Q: What does r2SCAN give for Ag1 Pt2 Y4 in R3̄m, rhombohedral?
A: The states at the Fermi level per eV per atom of its element (Y 4d) is 0.73, the states at the Fermi level per eV per atom of its element (Pt 5d) is 0.18 and the states at the Fermi level per eV per atom of its element (Ag 4d) is 0.086.

Q: What does r2SCAN with HSE06 band edges give for a S-for-P substitution in pyrite-type PtP₂ (remark: further charges may be stable)?
A: The unpaired electrons (charge +1) is 0.00 and the unpaired electrons (charge 0) is 1.

Q: What does HSE06 give for a Li-for-Mg substitution in ordered Mg₀.₅Cd₀.₅Te in Cm, monoclinic (crystallographic site 2a located at 0.25, 0, 0.75) (remark: further charges may be stable)?
A: The transition level above valence band (+1/-1) is 0.13 eV and the transition level below conduction band (+1/-1) is 2.26 eV.

Task: estimate the r2SCAN result for Al1 Ga2 Sn1 in R3̄m, rhombohedral.
Answer: unscreened plasma energy of free electrons 9.61 eV, least unscreened plasma energy over polarisations 8.36 eV, lowest plasmon 14.03 eV, plasmonic quality −ε1/ε2 at 633 nm 1.6, sunlight absorbed by an opaque piece 14 % and daylight through a 10 nm film 11 %

Task: estimate the r2SCANh result for Bi2 O9 Ti3 in Cc, monoclinic.
Answer: net magnetic moment 0.00 μB/atom

Task: estimate the r2SCAN+rVV10 result for monolayer InSe contacted by Fe (110) (remark: the sheet didn't stay whole).
Answer: unrelaxed work of separation 2.06 J/m², spacing 2.18 Å, work function of the contact 5.09 eV and change of vacuum level on adding the sheet -0.222 eV

Task: estimate the rev-vdW-DF2 result for ordered Mg₀.₂₅Cd₀.₇₅Te in Pmm2, orthorhombic (remark: doubtful: it includes the strain energy of another functional's geometry).
Answer: energy relative to the I-42m order -0.271 meV/atom

Q: What does r2SCAN+U give for Ca1 O12 Ti4 Y3 in P1, triclinic?
A: The electrons per atom (filled shells, Y 4d) is 1.2, the band centre from the valence band top (filled shells, Y 4d) is -5.49 eV, the electrons per atom (filled shells, Ti 3d) is 2.1, the band centre from the valence band top (filled shells, Ti 3d) is -4.18 eV, the electrons per atom (filled shells, O 2p) is 5.0 and the band centre from the valence band top (filled shells, O 2p) is -4.94 eV.

Task: estimate the r2SCAN result for Ag1 Au2 Zn5 in I4/mmm, tetragonal.
Answer: states at Fermi level with spin-orbit coupling 0.23 per eV per atom

Task: estimate the r2SCAN+U result for Na3WF8 in C2/c.
Answer: field gradient Vzz (W) -21.5 ×10²¹ V/m² and field gradient's asymmetry (W) 0.46

Task: estimate the r2SCAN result for Al3 Co3 Si1 in R3̄m, rhombohedral.
Answer: vibrational free energy (50 K) 49 meV/atom, vibrational free energy (100 K) 47 meV/atom, vibrational free energy (200 K) 37 meV/atom, vibrational free energy (298 K) 18 meV/atom, vibrational free energy (600 K) -80 meV/atom and vibrational free energy (1000 K) -269 meV/atom

Q: What does r2SCAN give for F5 Ga1 Ge1 in Immm, orthorhombic?
A: The electrons per atom (filled shells, Ga 4s) is 0.4, the band centre from the valence band top (filled shells, Ga 4s) is -7.40 eV, the electrons per atom (filled shells, Ga 4p) is 0.6, the band centre from the valence band top (filled shells, Ga 4p) is -5.14 eV, the electrons per atom (filled shells, Ge 4s) is 1.9 and the band centre from the valence band top (filled shells, Ge 4s) is -4.22 eV.